First-principles data

1. tetragonal Mg2Au3 (I4/mmm): r²SCAN N(EF) 0.25 per eV per atom
2. rhombohedral K3CeU3Se8 (R-3m): r²SCAN+rVV10 N(EF) 0.32 per eV per atom
3. rhombohedral LaCe2Cu2Al7 (R-3m): r²SCAN N(EF) 0.62 per eV per atom
4. orthorhombic Co5Ir (Cmmm): r²SCAN N(EF) 0.77 per eV per atom
5. rhombohedral SrMg2Cu2Ge2 (R-3m): r²SCAN N(EF) 0.22 per eV per atom
6. trigonal SrLaAg2Ge2 (P-3m1): r²SCAN N(EF) 0.51 per eV per atom
7. orthorhombic CePS (Pnma): r²SCAN N(EF) 0.17 per eV per atom
8. orthorhombic Au3SnBi2 (Cmcm): r²SCAN+rVV10 N(EF) 0.39 per eV per atom
9. tetragonal Sc5AuZn4 (P4/mmm): r²SCAN N(EF) 0.71 per eV per atom
10. Sr3Pd20P6 (Fm-3m): r²SCAN N(EF) 0.35 per eV per atom
11. orthorhombic Hf7Co2As2 (Imm2): r²SCAN N(EF) 0.67 per eV per atom
12. Mg2Cu3 (Cmce): r²SCAN N(EF) 0.36 per eV per atom